N on O's site in kyanite (Al2SiO5) (space group P-1) (site 2i at 0.26 0.5 0.72) was studied in r2SCAN with HSE06 band edges, where its zero-phonon line for electron capture in charge state 0 equals 4.40 eV, its Franck–Condon shift for electron capture at charge 0 equals 1.27 eV, its mean energy of the phonons coupled to electron capture by a center of charge 0 equals 92 meV, its lower bound on the HR factor for electron capture at charge 0 equals 13.8 and its peak emission energy Eem for electron capture at charge 0 (if radiative) equals 3.13 eV.
Mg on Sc's site in Ba3Sc4O9 (space group R-3m) (site 6c at 0 0 0.28) was studied in r2SCAN with HSE06 band edges, where its zero-phonon line for electron capture in charge state 0 equals 4.18 eV, its Franck–Condon shift for electron capture at charge 0 equals 1.33 eV, its mean energy of the phonons coupled to electron capture by a center of charge 0 equals 55 meV, its lower bound on the HR factor for electron capture at charge 0 equals 24.4, its classical nonradiative multiphonon (NMP) barrier for electron capture in charge state 0 equals 1.52 eV and its peak emission energy Eem for electron capture at charge 0 (if radiative) equals 2.85 eV.
Within r2SCAN with HSE06 band edges, a Ni dopant on a W site in monoclinic strontium calcium tungsten oxide Sr₂CaWO₆ (space group P2₁/c, no. 14) (remark: further charges may be stable) is found to have a zero-phonon line for electron capture in charge state -1 of 2.93 eV, a Franck–Condon shift for electron capture at charge -1 of 0.83 eV, a mean energy of the phonons coupled to electron capture by a center of charge -1 of 59 meV, a lower bound on the HR factor for electron capture at charge -1 of 14.0, a classical nonradiative multiphonon (NMP) barrier for electron capture in charge state -1 of 1.33 eV and a peak emission energy Eem for electron capture at charge -1 (if radiative) of 2.10 eV.
Within r2SCAN with HSE06 band edges, Li on Ca's site in Ca2SnO4 (space group Pbam) is found to have a zero-phonon line for electron capture in charge state 0 of 3.25 eV, a Franck–Condon shift for electron capture at charge 0 of 1.10 eV, a mean energy of the phonons coupled to electron capture by a center of charge 0 of 52 meV, a lower bound on the HR factor for electron capture at charge 0 of 21.1, a classical nonradiative multiphonon (NMP) barrier for electron capture in charge state 0 of 1.05 eV and a peak emission energy Eem for electron capture at charge 0 (if radiative) of 2.15 eV.
Within r2SCAN with HSE06 band edges, an O antisite on the Cl site in monoclinic Pb₂NbO₈Se₂Cl (space group P2₁, no. 4) (remark: further charges may be stable) is found to have a zero-phonon line for electron capture in charge state 0 of 2.17 eV, a Franck–Condon shift for electron capture at charge 0 of 1.19 eV, a mean energy of the phonons coupled to electron capture by a center of charge 0 of 25 meV, a lower bound on the HR factor for electron capture at charge 0 of 47.9, a classical nonradiative multiphonon (NMP) barrier for electron capture in charge state 0 of 0.20 eV and a peak emission energy Eem for electron capture at charge 0 (if radiative) of 0.97 eV.
Within r2SCAN with HSE06 band edges, a Br vacancy defect in trigonal Ba₂BO₃Br (space group P-3m1, no. 164) is found to have a zero-phonon line (ZPL) for hole capture at q = 0 of 3.13 eV, a Franck–Condon relaxation energy on hole trapping by the 0 charge state of 0.71 eV, an average vibrational quantum for hole capture by a center of charge 0 of 35 meV, a lower bound on the Huang–Rhys factor S for hole capture in charge state 0 of 20.0, a classical hole capture barrier from the configuration coordinate diagram (initial charge 0) of 2.08 eV and an Eem (radiative h⁺ capture, initial charge 0) of 2.42 eV.
An As antisite on the Al site in rhombohedral barium aluminum arsenide Ba₃Al₃As₅ (space group R-3c, no. 167) (Wyckoff position 36f (0.03, 0.48, 0.05)) was studied in r2SCAN+rVV10 with HSE06 band edges, where its zero-phonon line (ZPL) for hole capture at q = -1 equals 1.22 eV, its Franck–Condon relaxation energy on hole trapping by the -1 charge state equals 0.46 eV, its average vibrational quantum for hole capture by a center of charge -1 equals 20 meV, its lower bound on the Huang–Rhys factor S for hole capture in charge state -1 equals 23.1, its classical hole capture barrier from the configuration coordinate diagram (initial charge -1) equals 0.31 eV and its Eem (radiative h⁺ capture, initial charge -1) equals 0.76 eV.
A N dopant on a S site in rhombohedral Ba₂SeS (space group R-3m, no. 166) was studied in r2SCAN+rVV10 with HSE06 band edges, where its zero-phonon line (ZPL) for hole capture at q = -1 equals 1.82 eV, its Franck–Condon relaxation energy on hole trapping by the -1 charge state equals 0.58 eV, its average vibrational quantum for hole capture by a center of charge -1 equals 16 meV, its lower bound on the Huang–Rhys factor S for hole capture in charge state -1 equals 35.8, its classical hole capture barrier from the configuration coordinate diagram (initial charge -1) equals 0.65 eV and its Eem (radiative h⁺ capture, initial charge -1) equals 1.24 eV.
A Ti dopant on a Ta site in tetragonal strontium gallium tantalate (space group I4/m, no. 87) was studied in r2SCAN with HSE06 band edges, where its zero-phonon line for electron capture in charge state 0 equals 4.76 eV, its Franck–Condon shift for electron capture at charge 0 equals 1.05 eV, its mean energy of the phonons coupled to electron capture by a center of charge 0 equals 54 meV, its lower bound on the HR factor for electron capture at charge 0 equals 19.3, its classical nonradiative multiphonon (NMP) barrier for electron capture in charge state 0 equals 3.28 eV and its peak emission energy Eem for electron capture at charge 0 (if radiative) equals 3.71 eV.
An O dopant on a Br site in orthorhombic Ba₂AsSe₃Br (space group Pnma, no. 62) was studied in r2SCAN+rVV10 with HSE06 band edges (remark: further charges may be stable), where its zero-phonon line for electron capture in charge state 0 equals 2.12 eV, its Franck–Condon shift for electron capture at charge 0 equals 0.73 eV, its mean energy of the phonons coupled to electron capture by a center of charge 0 equals 14 meV, its lower bound on the HR factor for electron capture at charge 0 equals 51.8, its classical nonradiative multiphonon (NMP) barrier for electron capture in charge state 0 equals 0.67 eV and its peak emission energy Eem for electron capture at charge 0 (if radiative) equals 1.39 eV.
A Zr antisite on the K site in rhombohedral K₂ZrB₂O₆ (space group R-3m, no. 166) was studied in r2SCAN with HSE06 band edges, where its zero-phonon line for electron capture in charge state +3 equals 2.74 eV, its Franck–Condon shift for electron capture at charge +3 equals 0.92 eV, its mean energy of the phonons coupled to electron capture by a center of charge +3 equals 79 meV, its peak emission energy Eem for electron capture at charge +3 (if radiative) equals 1.82 eV and its free-to-bound emission linewidth at 300 K (electron capture in charge state +3) equals 0.66 eV.
Within r2SCAN with HSE06 band edges, interstitial Zr in NASICON-type rubidium zirconium phosphate (remark: further charges may be stable) is found to have a zero-phonon line for electron capture in charge state +4 of 3.45 eV, a Franck–Condon shift for electron capture at charge +4 of 1.13 eV, a mean energy of the phonons coupled to electron capture by a center of charge +4 of 72 meV, a lower bound on the HR factor for electron capture at charge +4 of 15.6, a classical nonradiative multiphonon (NMP) barrier for electron capture in charge state +4 of 1.19 eV and a peak emission energy Eem for electron capture at charge +4 (if radiative) of 2.32 eV.
An As antisite on the Al site in luzonite AlGa₃As₄ (space group P-43m, no. 215) was studied in r2SCAN with HSE06 band edges, where its zero-phonon line (ZPL) for hole capture at q = 0 equals 0.97 eV, its Franck–Condon relaxation energy on hole trapping by the 0 charge state equals 0.10 eV, its Eem (radiative h⁺ capture, initial charge 0) equals 0.87 eV and its luminescence band width at 300 K for capture of a hole by the defect with charge 0 equals 0.17 eV.
Within r2SCAN with HSE06 band edges, V vacancy in Zn4V2O9 (space group P21) (site 2a at 0.14 0.17 0.0) (remark: further charges may be stable) is found to have a zero-phonon line (ZPL) for hole capture at q = -1 of 2.09 eV, a Franck–Condon relaxation energy on hole trapping by the -1 charge state of 1.25 eV, an Eem (radiative h⁺ capture, initial charge -1) of 0.84 eV and a luminescence band width at 300 K for capture of a hole by the defect with charge -1 of 0.63 eV.
A Si vacancy defect in orthorhombic BaSi₆ON₈ (space group Imm2, no. 44) (4d site at (0, 0.34, 0.46)) was studied in r2SCAN with HSE06 band edges, where its zero-phonon line for electron capture in charge state -3 equals 2.71 eV, its Franck–Condon shift for electron capture at charge -3 equals 0.88 eV, its mean energy of the phonons coupled to electron capture by a center of charge -3 equals 89 meV, its classical nonradiative multiphonon (NMP) barrier for electron capture in charge state -3 equals 0.96 eV, its peak emission energy Eem for electron capture at charge -3 (if radiative) equals 1.83 eV and its free-to-bound emission linewidth at 300 K (electron capture in charge state -3) equals 0.68 eV.
Within r2SCAN with HSE06 band edges, Nd on Sr's site in Sr3B2S6 (space group C2/c) (site 8f at 0.16 0.49 0.59) (remark: further charges may be stable) is found to have a zero-phonon line (ZPL) for hole capture at q = 0 of 2.47 eV, a Franck–Condon relaxation energy on hole trapping by the 0 charge state of 0.33 eV, an average vibrational quantum for hole capture by a center of charge 0 of 40 meV, a lower bound on the Huang–Rhys factor S for hole capture in charge state 0 of 8.4, a classical hole capture barrier from the configuration coordinate diagram (initial charge 0) of 3.42 eV and an Eem (radiative h⁺ capture, initial charge 0) of 2.14 eV.